1. Cs2NaLiSe2 (space group P-4m2): GGA-PBEsol unit cell volume 182.9 Å³, number of formula units Z 1